Simulation summary

Cu3KMnS4 (space group P-43m) was studied in revPBE (remark: another spin order may be lower), where its total spin moment equals 3.00 μB per formula unit. CuLi3O24Pr8Ta4 (space group P-1) was studied in r2SCAN (remark: 4f moments left out), where its total spin moment equals 0.00 μB per formula unit. MoPt2Se6 (space group C2/m) was studied in HSE06 (remark: another spin order may be lower), where its total spin moment equals 2.04 μB per formula unit. Within r²SCAN+rVV10, AgCs2F6Ga (space group R-3m) is found to have a total spin moment of 0.00 μB per formula unit. Sc4Co3 (space group R-3m) was studied in r2SCAN, where its total spin moment equals 0.00 μB per formula unit. Rb2TiTeO6 (space group R3) was studied in r²SCAN+rVV10, where its total spin moment equals 0.00 μB per formula unit. Within r2SCAN, CsO6Rh3 (space group P-4) (remark: the magnetic order is undecided) is found to have a total spin moment of 1.19 μB per formula unit. CdGa3La4 (space group Cm) was studied in r2SCAN, where its total spin moment equals 0.00 μB per formula unit. C5Si4V (space group I-4) was studied in PBEsol, where its total spin moment equals 0.97 μB per formula unit. Bi2Pt3Te2 (space group R-3m) was studied in r²SCAN+rVV10, where its total spin moment equals 0.00 μB per formula unit. Within r2SCAN, CuIn3Si2 (space group P1) is found to have a total spin moment of 0.00 μB per formula unit. InIrNi (space group C2/m) was studied in r2SCAN, where its total spin moment equals 0.58 μB per formula unit. Within PBE, Zr3B4H3 (space group R-3m) is found to have a total spin moment of 0.00 μB per formula unit. Within r2SCAN, Bi4Cd3Li2Pb (space group P4/mmm) is found to have a total spin moment of 0.00 μB per formula unit. In2SeS2 (space group R-3m) was studied in r²SCAN+rVV10, where its total spin moment equals 0.00 μB per formula unit. BHgInTi (space group P-3m1) was studied in r2SCAN, where its total spin moment equals 0.00 μB per formula unit.